First-principles data

Formula  Space group  Theory  Remark  Result
VTi2O5  Cc  r2SCAN+U  -  largest atomic moment 1.91 μB; magnetisation 0.00 T; lead of parallel spins over the best other order -21 meV per magnetic atom
MnMgCa3O6  R-3c  r2SCAN+U  -  largest atomic moment 2.58 μB; magnetisation 0.00 T; lead of parallel spins over the best other order -6 meV per magnetic atom
Co4HoTb  F-43m  DFT-r2SCAN  4f moments left out  largest atomic moment 1.44 μB; magnetisation 0.51 T; size of the spin polarisation at Fermi level 74 %; lead of parallel spins over the best other order 33 meV per magnetic atom
Hf6O14  P-1  r2SCAN+rVV10  -  largest atomic moment 0.57 μB; magnetisation 0.00 T; lead of parallel spins over the best other order -9.3 meV per magnetic atom